Formula	Symmetry	Theory	Remark	Result
AsPTe2I2	P3m1	optB86b-vdW	-	volume of the unit cell 183.4 Å³; number of formula units Z 1; volume per atom 30.56 Å³
SnMgS2	P21/m	HSE06+D3	-	volume of the conventional unit cell (Z = 2) 159.6 Å³; volume per atom 19.95 Å³
WSSe	R3m	PBE+D3(BJ)	-	conventional cell volume (hexagonal axes, 9 atoms) 166.6 Å³
GaCoRuTa	F-43m	DFT (r2SCAN)	-	cell volume V (16 atoms) 222.6 Å³; volume per atom 13.91 Å³
Al5Ga2Zn2V3	P4mm	DFT (r2SCAN)	-	unit cell volume 170.0 Å³; number of atoms in the cell 12
CO2	Pa-3	HSE06+D3	-	volume of the conventional unit cell (Z = 4) 183.2 Å³
Sr3Li2Mg2P4	P-3m1	PET-OMAD-S (machine-learned potential)	-	conventional cell volume 242.5 Å³; number of atoms in the cell 11
V2HfScSi2	I4mm	DFT (r2SCAN)	-	unit cell volume (Z = 2) 195.2 Å³; volume per atom 16.27 Å³
ordered Cs2.5Rb0.5Au2I	C2/m	MACE-MPA-0 (machine-learned potential)	-	volume of the unit cell 1234 Å³; number of atoms in the cell 24
Co2ZnRb2Se4	P42/nnm	DFT (r2SCAN)	-	cell volume (Z = 2) 466.9 Å³; volume per atom 25.94 Å³
Zn7S5SeTe	R3m	DFT (r2SCAN)	-	unit cell volume (hexagonal axes) 891.7 Å³; number of formula units Z 3
CdPd2	P-1	DFT-PBEsol	-	volume of the unit cell 94.89 Å³; number of formula units Z 2
gittinsite (ZrCaSi2O7)	-	hybrid DFT (HSE06)	-	cell volume 273.8 Å³; number of atoms in the cell 22
Bi2AgY	P4/nmm	r2SCAN+rVV10	-	unit cell volume (Z = 2) 207.4 Å³
ordered Cd0.5Mg0.5S0.25Te0.75	P3m1	hybrid DFT (HSE06)	-	volume of the unit cell 253.6 Å³; number of atoms in the cell 8
2H-SnS2	P-3m1	DFT (LDA)	-	volume of the conventional unit cell (Z = 1) 65.25 Å³
RhKTe2	R-3m	r2SCAN+rVV10	-	conventional cell volume (hexagonal axes, 12 atoms) 331.4 Å³
Y5Ge3	P63/mcm	DFT (r2SCAN)	-	conventional cell volume (16 atoms) 402.7 Å³; volume per atom 25.17 Å³
Au2Ir3B2	P63/mmc	DFT (r2SCAN)	-	unit-cell volume (14 atoms) 184.2 Å³
PtRh2W3	P3m1	MS2	-	unit cell volume 89.68 Å³; number of atoms in the cell 6
BaMg2O3	Immm	DFT (r2SCAN)	-	cell volume V (12 atoms) 158.6 Å³
Zr2S3	P21/m	DFT (r2SCAN)	-	cell volume V 212.7 Å³; number of formula units Z 2; volume per atom 21.27 Å³
Cd2SiO4	C2/m	DFT (LDA)	-	unit cell volume (14 atoms) 148.0 Å³; volume per atom 10.57 Å³
V4WTa5	P4/mmm	DFT (r2SCAN)	-	conventional cell volume (Z = 1) 159.6 Å³
RuCrSr2O6	Cmc21	r2SCAN+U	-	cell volume V 496.0 Å³; number of formula units Z 4
ZnSrOSe	P212121	DFT (r2SCAN)	-	volume of the conventional unit cell 325.0 Å³; number of atoms in the cell 16; volume per atom 20.31 Å³
La4Ac2O8IBr	I4/mmm	MACE-MPA-0+D3(BJ) (machine-learned potential)	-	unit-cell volume 652.9 Å³; number of formula units Z 2
Y2Pt2In	Cmmm	DFT (r2SCAN)	-	unit cell volume 227.6 Å³; number of formula units Z 2
BaMgPF	P4/nmm	DFT-PBEsol	-	conventional cell volume (Z = 2) 172.3 Å³
Ta2ScLaO8	Cm	DFT-PBEsol	-	volume of the unit cell (Z = 2) 318.6 Å³
BaSrHfZrO6	Pmmm	DFT-PBEsol	-	conventional cell volume 142.3 Å³; number of atoms in the cell 10
NiBaO3	P63mc	PET-OMAD-S (machine-learned potential)	doubtful	cell volume (10 atoms) 129.9 Å³